DFT results

## NpAl3 in No. 221
DFT-r2SCAN results
energy above the convex hull: 30 meV per atom
cohesive energy per atom: 4.13 eV atom⁻¹
Fermi-level density of states: 0.48 per eV per atom
γ_band: 4.48 mJ/(mol K²)
mass density: 6.80 g/cc
SOC-corrected formation energy: -0.344 eV atom⁻¹
experimental value: density 6.817 g/cm³ (X-ray density)

## Ba3Sr2Ca2 in No. 12
DFT-r2SCAN results
energy above the convex hull: 35 meV per atom
cohesive energy per atom: 1.96 eV atom⁻¹
Fermi-level density of states: 0.63 per eV per atom
γ_band: 10.43 mJ/(mol K²)
mass density: 2.81 g/cc

## ZrTi2Co2 in No. 36
DFT-r2SCAN results
energy above the convex hull: 180 meV per atom
cohesive energy per atom: 5.05 eV atom⁻¹
Fermi-level density of states: 0.86 per eV per atom
γ_band: 10.20 mJ/(mol K²)
mass density: 6.49 g/cc

## AuSbS in No. 198
DFT-r2SCAN results
energy above the convex hull: 103 meV per atom
cohesive energy per atom: 3.05 eV atom⁻¹
Fermi-level density of states: 0.62 per eV per atom
γ_band: 4.38 mJ/(mol K²)
mass density: 8.44 g/cc
SOC-corrected formation energy: -0.074 eV atom⁻¹

## FeRh5Ir2 in No. 139
DFT-r2SCAN results
energy above the convex hull: 30 meV per atom
cohesive energy per atom: 5.82 eV atom⁻¹
Fermi-level density of states: 0.91 per eV per atom
γ_band: 17.20 mJ/(mol K²)
mass density: 14.43 g/cc
SOC-corrected formation energy: -0.058 eV atom⁻¹

## SrLa2Ir in No. 166
DFT-r2SCAN results
energy above the convex hull: 19 meV per atom
cohesive energy per atom: 4.69 eV atom⁻¹
Fermi-level density of states: 0.79 per eV per atom
γ_band: 7.48 mJ/(mol K²)
mass density: 5.70 g/cc
SOC-corrected formation energy: -0.472 eV atom⁻¹

## Cu3GeO4 in No. 31
r2SCAN+U results
energy above the convex hull: 91 meV per atom
Fermi-level density of states: 0.08 per eV per atom
γ_band: 1.60 mJ/(mol K²)
mass density: 5.88 g/cc

## YbSi2 (ytterbium disilicide) in No. 141
DFT-r2SCAN results
energy above the convex hull: 0.0 meV per atom
cohesive energy per atom: 4.34 eV atom⁻¹
Fermi-level density of states: 0.38 per eV per atom
γ_band: 2.67 mJ/(mol K²)
mass density: 6.75 g/cc
SOC-corrected formation energy: -0.561 eV atom⁻¹
experimental value: YbSi2 (hexagonal, P6/mmm): density 7.54 g/cm³

## Y2CoGa in No. 38
DFT-r2SCAN results
energy above the convex hull: 106 meV per atom
cohesive energy per atom: 4.30 eV atom⁻¹
Fermi-level density of states: 0.95 per eV per atom
γ_band: 9.00 mJ/(mol K²)
mass density: 5.71 g/cc

## Cu2PdSnS4 in No. 121
DFT-r2SCAN results
energy above the convex hull: 120 meV per atom
cohesive energy per atom: 3.70 eV atom⁻¹
Fermi-level density of states: 0.70 per eV per atom
γ_band: 13.28 mJ/(mol K²)
mass density: 5.03 g/cc
SOC-corrected formation energy: -0.330 eV atom⁻¹

## TiCrAl6 in No. 123
DFT-r2SCAN results
energy above the convex hull: 39 meV per atom
cohesive energy per atom: 4.00 eV atom⁻¹
Fermi-level density of states: 0.30 per eV per atom
γ_band: 5.60 mJ/(mol K²)
mass density: 3.57 g/cc

## HgInI in No. 156
r2SCAN+rVV10 results
energy above the convex hull: 62 meV per atom
cohesive energy per atom: 1.90 eV atom⁻¹
Fermi-level density of states: 0.02 per eV per atom
γ_band: 0.18 mJ/(mol K²)
mass density: 7.11 g/cc
SOC-corrected formation energy: -0.265 eV atom⁻¹